DFT results

- ordered AgInTe0.5S1.5 (#5): r²SCAN+rVV10 unit-cell volume 419.7 Å³, number of atoms in the cell 16
- Rb5ClI4 (#71): rev-vdW-DF2 unit-cell volume 936.3 Å³, number of formula units Z 2, volume per atom 46.81 Å³
- AlPO4 (aluminium phosphate) (#70): r²SCAN unit-cell volume 2002 Å³, number of formula units Z 16
- UIr (#14): PBEsol unit-cell volume 312.5 Å³, number of atoms in the cell 16, volume per atom 19.53 Å³